First-principles data

crystal	symmetry	method	volume of the unit cell [Å³]	number of atoms in the cell
CdZn2PBr3	Pm	optPBE-vdW	201.0	7